formula; symmetry; functional; result
orthorhombic Ce2CrN3; Immm, no. 71; PBE; "maximum local moment m_max 1.54 Bohr magnetons; magnetisation μ0M 0.00 T; absolute spin polarisation at the Fermi level 0.0 %; energetic preference for ferromagnetism over the lowest-lying alternative ordering -125 meV per magnetic atom"
cubic NiF3; Fm-3m, no. 225; r2SCAN+U; "maximum local moment m_max 1.54 Bohr magnetons; magnetisation μ0M 0.23 T; energetic preference for ferromagnetism over the lowest-lying alternative ordering 29.9 meV per magnetic atom"